Calculated properties

triclinic AgBiFe2O6(O2) (space group P1) | r2SCAN+U | electron effective mass for density of states calculations: 9.6 m0 | conduction-band effective DOS at room temperature: 7.4e+20 cm^-3 | separation between the lowest conduction band and the next one of the same spin: 0.11 eV | hole mass: 3.5 m0 | effective hole mass for density of states calculations: 3.6 m0 | effective density of states in the valence band at room temperature: 1.7e+20 cm^-3
trigonal CdAlIO6 (space group P-31c), at 600 K | r²SCAN | cubic-to-harmonic force ratio in percent at classical thermal displacements: 17 | % of heat-carrying phonon scattering from 4ph processes: 10 | percentage of lattice thermal conductivity from wave-like tunnelling: 10
orthorhombic In3Al2AsSb4 (space group Imm2) | SevenNet-0 (machine-learned potential) | lowest optical phonon frequency at Γ (imaginary shown as negative): 33.68 cm^-1
tetragonal ZrHg (space group P4/mmm) | r²SCAN | ρ: 11.3 g/cm^3
rhombohedral LiNpSeS (space group R3m) | r²SCAN | energy above the hull (EAH): 32 meV atom⁻¹ | E_coh: 4.68 eV per atom | ρ: 6.34 g/cm^3
rhombohedral SrCaTe2 (space group R-3m) | r²SCAN | lowest optical phonon frequency at Γ (imaginary shown as negative): 86.42 cm^-1 | mean phonon thermal conductivity κ_ph at a temperature of 300 K: 6.052 W m⁻¹ K⁻¹ | basal-plane (⊥ c) lattice thermal conductivity at room temperature: 5.928 W m⁻¹ K⁻¹ | lattice thermal conductivity κ_L along c at room temperature: 6.298 W m⁻¹ K⁻¹ | isotropic average of the lattice thermal conductivity tensor at room temperature in the absence of isotopic disorder: 6.258 W m⁻¹ K⁻¹
rhombohedral ZrAu4Al3 (space group R-3m) | r²SCAN | ρλ along the worst axis: 22.8 ×10⁻¹⁶ Ω m²
monoclinic Sr2BiRhO6 (space group C2/m) | r²SCAN (remark: has imaginary modes; without LO-TO splitting) | ω_max(Γ): 577 cm^-1
monoclinic Ni3Pt4Ga2 (space group C2/m) | r²SCAN | mean atomic volume: 13.4 A^3/atom
monoclinic Ba8AsN2 (space group C2/m) | r2SCAN+rVV10 | E_coh: 3.35 eV per atom | ρ: 3.42 g/cm^3
Pnma YCrO3(100) on Fd-3m C(100) | r2SCAN+rVV10 | interface separation energy: 2.57 J m-2 | shortest nearest-neighbour distance across the interface: 1.42 Å | interface dipole potential: -1.31 eV
monoclinic Tl2ThBr4Cl2 (space group C2/m) | r2SCAN+rVV10 | hole effective mass at 4° from the c* axis: 1.4 m0 | hole mass along the b-axis: 1.5 m0 | m_h* (4° from a): 1.6 m0